Calculated properties

Within r2SCAN+rVV10, RbScGeS3 [P2_1/m] is found to have a ΔEf of -1.47 eV/atom.
Within PET-OMat-S (machine-learned potential), intermetallic TaNbPt3 [P4mm] is found to have a second-order elastic constant C44 of 99.01 GPa and a polycrystalline Poisson's ratio ν (Hill average) of 0.354.
Within HSE, an interstitial H atom paired with Ti-site Nb in anatase TiO2 [I4_1/amd] is found to have a complex binding energy (Fermi level at the host's own trapped hole's level, positive = bound) of -0.15 eV, a complex binding energy (EF = Ev + Eg/2, positive = bound) of -0.15 eV, a complex binding energy (n-type limit, EF = Ec, positive = bound) of -0.15 eV and a complex binding energy (neutral pair from neutral constituents, positive = bound) of -0.15 eV.
Within r2SCAN+rVV10, Cs3YTh2S6 (cesium yttrium thorium sulfide) [C2/m] is found to have an absorptive part ε2 of the interband dielectric function averaged from 800 to 2500 nm of 3.3.